Formula & Symmetry & Method & Magnetization M [μ_B/atom] \\
\hline
Ni2SiO4 & Fd-3m & r²SCAN+U+rVV10 & 0.00 \\
Ba2ZnAs2 & Ibam & HSE06 & 0.00 \\
Ba3Fe3Se7 & P63mc & r²SCAN+rVV10 & 0.00 \\
TaMnIrNi & Pmmm & OFR2 & 0.54 \\